Computed values

compound; space group; method; remark; result
monoclinic ordered In₀.₆₂₅Ga₀.₁₂₅Al₀.₂₅N; Pm, no. 6; MACE-MPA-0 (machine-learned potential); -; unit cell volume (16 atoms) 223.4 Å³
monoclinic C₂GeSi₄Sn; Pm, no. 6; GFN1-xTB (tight binding); doubtful: it relaxed to a cell whose proportions differ from the given one's by over 8%; "unit cell volume 132.3 Å³; number of formula units Z 1"
orthorhombic GaInN₆Sc₄; Cmmm, no. 65; r2SCAN meta-GGA; -; "unit cell volume 271.8 Å³; number of formula units Z 2"
Pt3Si; I4/mcm; HSE06 hybrid DFT; -; unit cell volume (Z = 4) 233.3 Å³
tetragonal Al₂LiNaTe₄; I-4, no. 82; PET-OMat-S (machine-learned potential); -; "unit cell volume 529.6 Å³; number of formula units Z 2; volume per atom 33.10 Å³"
tetragonal Al₂Ta; P4/mmm, no. 123; vdW-DF3-opt2; -; "unit cell volume 63.14 Å³; number of atoms in the cell 3; volume per atom 21.05 Å³"
tetragonal O₆ReSrV; P4/nmm, no. 129; r2SCAN+U; -; unit cell volume (18 atoms) 223.6 Å³
C18H12N2Se2; P-1; r2SCAN+D3(BJ); doubtful: it relaxed to a cell whose proportions differ from the given one's by over 8%; unit cell volume (Z = 1) 364.2 Å³
HfRuCoGa; F-43m; HSEsol; -; unit cell volume (Z = 4) 222.2 Å³
cubic Cd₂P₅; F-43m, no. 216; r2SCAN meta-GGA; -; "unit cell volume (Z = 8) 1239 Å³; volume per atom 22.13 Å³"
tetragonal Ge₃Si₂Sn; I-4m2, no. 119; GFN1-xTB (tight binding); -; "unit cell volume (Z = 2) 294.4 Å³; volume per atom 24.53 Å³"
orthorhombic Bi₆Cu₃IS₁₀; Pnma, no. 62; vdW-DF2; it relaxed far from the starting structure; "unit cell volume 2250 Å³; number of atoms in the cell 80"